Ba2TeI2 in R-3m by rVV10 → cell volume (hexagonal axes, 15 atoms) 714.3 Å³
CGeSi₅Sn in #82 by GGA-PBEsol → unit-cell volume (Z = 2) 295.9 Å³
AsBaCuMnTe in #129 by r2SCAN+rVV10 → unit cell volume 241.6 Å³, number of atoms in the cell 10, volume per atom 24.16 Å³
CdFe2O4 in Imma by r2SCAN+rVV10 → cell volume V (28 atoms) 321.8 Å³, volume per atom 11.49 Å³
Ba₃IrO₆ in #12 by GGA-PBEsol → unit cell volume 329.2 Å³, number of formula units Z 2
CaPd2SnSi in I4mm by GGA-PBEsol → cell volume V 194.8 Å³, number of formula units Z 2
HfSiO4 in F-43m by GGA-PBEsol (remark: doubtful) → unit cell volume (Z = 4) 554.6 Å³, volume per atom 23.11 Å³
Kr (krypton) in #229 by optB86b-vdW → volume of the conventional unit cell 91.72 Å³, number of atoms in the cell 2, volume per atom 45.86 Å³
CaO₆SrZr₂ in #25 by GGA-PBEsol → volume of the unit cell 141.3 Å³, number of atoms in the cell 10, volume per atom 14.13 Å³
B3AlNAs2P in Amm2 by r²SCAN → unit cell volume (16 atoms) 202.9 Å³
ThSi₂ (thorium disilicide) in #141 by r²SCAN → unit cell volume 246.4 Å³, number of formula units Z 4, volume per atom 20.53 Å³
GaLaMgRh₃ in #187 by r²SCAN → conventional cell volume 107.7 Å³, number of formula units Z 1, volume per atom 17.95 Å³
AuGeSc in #129 by PET-OMAD-S (machine-learned potential) → unit cell volume 126.8 Å³, number of atoms in the cell 6, volume per atom 21.14 Å³
BaN₂Zn₂ in #141 by r²SCAN → volume of the unit cell 366.0 Å³, number of formula units Z 4
AlFe₃I₄Y₄ in #8 by rev-vdW-DF2 → unit-cell volume 633.7 Å³, number of formula units Z 2
CsF₇Sc₂ in #65 by GGA-PBEsol → cell volume V (20 atoms) 293.9 Å³